Simulation summary

Within r2SCAN, La8InGa2 [Immm] is found to have a lanthanum 5d density of states at the Fermi energy per eV per lanthanum atom of 0.96, a lanthanum 4f density of states at the Fermi energy per eV per lanthanum atom of 0.12, an indium 5s density of states at the Fermi energy per eV per indium atom of 0.023, an indium 5p density of states at the Fermi energy per eV per indium atom of 0.42, a gallium 4s density of states at the Fermi energy per eV per gallium atom of 0.030 and a gallium 4p density of states at the Fermi energy per eV per gallium atom of 0.36.

La3Pt4In2Ge2 [P-3m1] was studied in r2SCAN, where its lanthanum 5d density of states at the Fermi energy per eV per lanthanum atom equals 0.42, its lanthanum 4f density of states at the Fermi energy per eV per lanthanum atom equals 0.071, its platinum 5d density of states at the Fermi energy per eV per platinum atom equals 0.20, its indium 5s density of states at the Fermi energy per eV per indium atom equals 0.064, its indium 5p density of states at the Fermi energy per eV per indium atom equals 0.38 and its germanium 4s density of states at the Fermi energy per eV per germanium atom equals 0.014.

YCoAg [No. 63] was studied in r2SCAN, where its yttrium 4d density of states at the Fermi energy per eV per yttrium atom equals 0.65, its cobalt 3d density of states at the Fermi energy per eV per cobalt atom equals 0.57 and its silver 4d density of states at the Fermi energy per eV per silver atom equals 0.028.

Within r2SCAN, Zr4Rh [No. 87] is found to have a zirconium 4d density of states at the Fermi energy per eV per zirconium atom of 1.00 and a rhodium 4d density of states at the Fermi energy per eV per rhodium atom of 0.37.

Within r2SCAN, PtHg [No. 123] is found to have a platinum 5d density of states at the Fermi energy per eV per platinum atom of 0.20 and a mercury 5d density of states at the Fermi energy per eV per mercury atom of 0.021.

Within r2SCAN, PtCuZn4 [No. 12] is found to have a platinum 5d density of states at the Fermi energy per eV per platinum atom of 0.21, a copper 3d density of states at the Fermi energy per eV per copper atom of 0.090 and a zinc 3d density of states at the Fermi energy per eV per zinc atom of 0.007.

Within r2SCAN+rVV10, NiVSe3 [No. 40] is found to have a nickel 3d density of states at the Fermi energy per eV per nickel atom of 0.89, a vanadium 3d density of states at the Fermi energy per eV per vanadium atom of 0.71 and a selenium 4p density of states at the Fermi energy per eV per selenium atom of 0.44.

Within r2SCAN, BaNi3Sb2 [No. 12] is found to have a barium 5d density of states at the Fermi energy per eV per barium atom of 0.42, a nickel 3d density of states at the Fermi energy per eV per nickel atom of 0.70, an antimony 5s density of states at the Fermi energy per eV per antimony atom of 0.024 and an antimony 5p density of states at the Fermi energy per eV per antimony atom of 0.38.

Within r2SCAN, ZrAg2 [No. 191] is found to have a zirconium 4d density of states at the Fermi energy per eV per zirconium atom of 1.31 and a silver 4d density of states at the Fermi energy per eV per silver atom of 0.057.

Sr2Au4InGe3 [No. 115] was studied in r2SCAN, where its strontium 4d density of states at the Fermi energy per eV per strontium atom equals 0.37, its gold 5d density of states at the Fermi energy per eV per gold atom equals 0.12, its indium 5s density of states at the Fermi energy per eV per indium atom equals 0.093, its indium 5p density of states at the Fermi energy per eV per indium atom equals 0.41, its germanium 4s density of states at the Fermi energy per eV per germanium atom equals 0.053 and its germanium 4p density of states at the Fermi energy per eV per germanium atom equals 0.51.

Within r2SCAN, Pt4Cu [No. 166] is found to have a platinum 5d density of states at the Fermi energy per eV per platinum atom of 1.31 and a copper 3d density of states at the Fermi energy per eV per copper atom of 0.41.

Within r2SCAN, ScNi4Cu8 [No. 139] is found to have a scandium 3d density of states at the Fermi energy per eV per scandium atom of 0.48, a nickel 3d density of states at the Fermi energy per eV per nickel atom of 0.75 and a copper 3d density of states at the Fermi energy per eV per copper atom of 0.12.

CrNiB [No. 12] was studied in r2SCAN, where its chromium 3d density of states at the Fermi energy per eV per chromium atom equals 0.64, its nickel 3d density of states at the Fermi energy per eV per nickel atom equals 0.46 and its boron 2p density of states at the Fermi energy per eV per boron atom equals 0.12.

Within r2SCAN, Zr3Ir2CuGa2Al [No. 38] is found to have a zirconium 4d density of states at the Fermi energy per eV per zirconium atom of 0.23, an iridium 5d density of states at the Fermi energy per eV per iridium atom of 0.28, a copper 3d density of states at the Fermi energy per eV per copper atom of 0.048, a gallium 4s density of states at the Fermi energy per eV per gallium atom of 0.030, a gallium 4p density of states at the Fermi energy per eV per gallium atom of 0.11 and an aluminum 3p density of states at the Fermi energy per eV per aluminum atom of 0.094.

Within r2SCAN, La2MgAu4Al3 [No. 115] is found to have a lanthanum 5d density of states at the Fermi energy per eV per lanthanum atom of 1.36, a lanthanum 4f density of states at the Fermi energy per eV per lanthanum atom of 0.10, a gold 5d density of states at the Fermi energy per eV per gold atom of 0.11 and an aluminum 3p density of states at the Fermi energy per eV per aluminum atom of 0.62.

NaGe6As6 [C2/m] was studied in r2SCAN, where its germanium 4s density of states at the Fermi energy per eV per germanium atom equals 0.17, its germanium 4p density of states at the Fermi energy per eV per germanium atom equals 0.15, its arsenic 4s density of states at the Fermi energy per eV per arsenic atom equals 0.045 and its arsenic 4p density of states at the Fermi energy per eV per arsenic atom equals 0.28.